First-principles data

* rock-salt LaTe (Fm-3m): BEEF-vdW bulk modulus 52 GPa [experiment: bulk modulus 60.6 GPa]